DFT results

Formula	Space group	Functional	Unit-cell volume [Å³]	Number of formula units Z
RaPdSi	P213	r2SCAN	315.5	4